Calculated properties

Crystal	Space group	Functional	Result
Mn2TiO5	P-1	r²SCAN+U	volume of the unit cell 169.1 Å³; number of atoms in the cell 16
Mg6InGa5	C2/m	PET-MAD-S 1.6 (machine-learned potential)	volume of the unit cell (Z = 2) 460.6 Å³; volume per atom 19.19 Å³
SrTaNb2O6	Amm2	DFT (PBE)	volume of the unit cell (Z = 2) 261.1 Å³
SrMgAg2Au3	C2	HSE06 hybrid DFT	volume of the unit cell (Z = 2) 289.9 Å³
BaMgTe2O7	Ama2	r2SCAN meta-GGA	volume of the unit cell 624.4 Å³; number of atoms in the cell 44
Hf2V2GeSi	P4mm	r2SCAN meta-GGA	volume of the unit cell 96.69 Å³; number of formula units Z 1; volume per atom 16.11 Å³
ZrWTe8	P422	DFT (PBE)	volume of the unit cell (10 atoms) 306.9 Å³
cubic HfO2	Fm-3m	DFT (PBEsol)	volume of the unit cell 126.5 Å³; number of atoms in the cell 12